Simulation summary

SevenNet-l3i5 (machine-learned potential) predicts that Cu₃Si₂ (R-3m, no. 166) has a unit cell volume (hexagonal axes) of 186.6 Å³ and a number of formula units Z of 3.

r²SCAN gives Ni₂Si₂TiW (P2₁/m, no. 11) a unit cell volume of 152.7 Å³ and a number of formula units Z of 2.

r²SCAN predicts that SiSb2O7 (P63/m) has a unit cell volume (Z = 2) of 290.5 Å³.

MACE-MPA-0 (machine-learned potential) predicts that BaCd₂Mg₅ (Immm, no. 71) has a unit cell volume (Z = 2) of 441.4 Å³.

DFT-LDA predicts that Sn3SiC4 (P3m1) has a unit cell volume of 114.6 Å³ and a number of atoms in the cell of 8.

r2SCAN+rVV10 gives GeSbSe (C2/m, no. 12) a unit cell volume (Z = 4) of 339.8 Å³.

rigid-ion Morse (force field) predicts that Ge₂O₈SiZr (Pmmm, no. 47) has a unit cell volume (Z = 1) of 120.9 Å³.

HISS gives CsKPdI3Cl (Pm) a unit cell volume of 302.4 Å³ and a number of atoms in the cell of 7.